crystal	space group	case	method	remark	result
cubic In1 Sb1 Ta6	Pm-3	-	DFT-r2SCAN	-	bulk modulus 190 GPa
KBa3IrO6	R-3c	-	DFT-r2SCAN	-	magnetic moment 0.0 μB/atom
orthorhombic Co2 Mn3 O8	Pmn2₁	-	r2SCAN+U	-	elastic constant (C11) 351 GPa; elastic constant (C12) 120 GPa; elastic constant (C13) 98.9 GPa; elastic constant (C22) 327 GPa; elastic constant (C23) 101 GPa; elastic constant (C33) 214 GPa
monoclinic Ba7 In2 P1	C2/c	-	DFT-r2SCAN	-	magnetic moment 0.1 μB/atom
P21/c NdPO4(001) on P63/mmc SrIn2P2(0001)	-	-	r2SCAN+rVV10 with HSE06 band edges	4f levels left out	valence offset (film less substrate) -4.59 eV; conduction offset (film less substrate) 1.93 eV
orthorhombic Au1 Po1 Rb1	Pmma	-	r2SCAN shifted to the HSE06 gap with spin–orbit coupling	-	refractive index at long wavelengths 2.99; electronic permittivity 8.97; refractive index at 589 nm 3.77; birefringence at long wavelengths 1.378; birefringence at 589 nm 2.890; onset of direct absorption at 1 per μm 1.10 eV
monoclinic Br1 K1 N1	C2/m	-	r2SCAN+rVV10	-	distance to the next valence band 0.07 eV
monoclinic Au6 Mg1 Mn1	C2/m	-	DFT-r2SCAN	-	field gradient Vzz (Mg) -0.11 ×10²¹ V/m²; field gradient's asymmetry (Mg) 0.82; quadrupole coupling size (Mg) 0.522 MHz; highest NQR line (Mg) 0.142 MHz
monoclinic Cu1 Ni4 Pd1	C2/m	-	DFT-r2SCAN	-	states at the Fermi level 1.20 per eV per atom
orthorhombic Co3 Fe3 Pd2 Pt2	Pmn2₁	superlattice period 2 + 2	DFT-PBEsol	-	density of states within about 0.4 eV of the Fermi level 0.991 states/eV per atom; spin polarisation near the Fermi level -43.95 %; largest spin moment on one atom 2.871 μB
cubic Na3 P1 Te4	I-43m	-	r2SCAN+rVV10	-	field gradient Vzz (Na) -0.59 ×10²¹ V/m²; field gradient's asymmetry (Na) 0.00; quadrupole coupling size (Na) 1.48 MHz; highest NQR line (Na) 0.738 MHz; field gradient Vzz (P) 0.00 ×10²¹ V/m²; field gradient Vzz (Te) 81.8 ×10²¹ V/m²
tetragonal Ag1 Lu1 O2 Y1	I4mm	-	DFT-HSE06	-	volume 18 Å³/atom
CoNi3Ge4	Pm	-	DFT-r2SCAN	-	elastic constant (C44) 90.9 GPa; elastic constant (C55) 121 GPa; elastic constant (C66) 123 GPa; elastic constant (C15) 0.0 GPa; elastic constant (C25) -1.5 GPa; elastic constant (C35) 1.9 GPa
LiBeP	P4/nmm	Yb on Li's site	r2SCAN with HSE06 band edges	-	unpaired electrons (charge +2) 1; unpaired electrons (charge +1) 0.00
cubic Cu1 Mg1 Ni1 Ti1	F-43m	-	DFT-r2SCAN	-	formation energy -0.2 eV/atom
triclinic Ca1 F6 Sn2	P-1	-	r2SCAN+rVV10	-	shear modulus 16.7 GPa; Young's modulus 41.8 GPa; Poisson ratio 0.25; density 4.52 g/cm³; hydrostatic bulk modulus 27.6 GPa; universal anisotropy index 0.97
monoclinic K1 Nb1 S4	C2/c	-	r2SCAN+rVV10	-	electrons per atom (filled shells, K 3p) 6.0; band centre from the valence band top (filled shells, K 3p) -13.08 eV; electrons per atom (filled shells, Nb 4d) 3.8; electrons per atom (filled shells, S 3p) 4.5; band centre from the valence band top (filled shells, S 3p) -2.53 eV
NdPdSn	P-62m	-	DFT-r2SCAN	-	states at Fermi level with spin-orbit coupling 0.32 per eV per atom
tetragonal Ag1 Ca5 Zn4	P4/mmm	-	DFT-r2SCAN	-	theoretical band gap 0.0 eV
tetragonal Ba3 In2 O6	I4/mmm	neutral vacancy on the Ba sublattice (V_Ba), Wyckoff 4e, x = 0, y = 0, z = 0.18, barium-rich growth conditions	DFT-r2SCAN	-	unrelaxed formation energy 9.84 eV; change of net moment 0.0 μB
AgCuNiF6	P-31c	-	r2SCAN+U	-	highest phonon frequency 490 cm-1; highest longitudinal phonon frequency at gamma 490 cm-1; mean phonon frequency 256 cm-1; Debye temperature of the mean phonon frequency 491 K; widest phonon gap 10 cm-1; zero point energy 47.6 meV/atom
La3RhAg2	Cmmm	-	DFT-r2SCAN	-	permittivity at 633 nm (ε1) 2.3; permittivity at 633 nm (ε2) 16
hexagonal Co2 Sc3 Zn3	P-62m	neutral Zn-on-Sc antisite (Zn_Sc), relative to the pure elements, supercell of 24 atoms	DFT-PBEsol	-	formation energy 1.2 eV
Fe2HCl6	P-1	-	r2SCAN+U+rVV10	-	mean Bader basin volume (Fe) 12.6 Å³; mean Bader basin volume (H) 3.4 Å³; mean Bader basin volume (Cl) 31.4 Å³